{"formula": "Ga₃Ge₂NbO₁₄Sr₃", "sg": "P321, #150", "xc": "NEVPT2", "energy of Cr³⁺'s ⁴T2 band [eV]": 1.824, "energy of Cr³⁺'s ⁴T1(F) band [eV]": 2.89}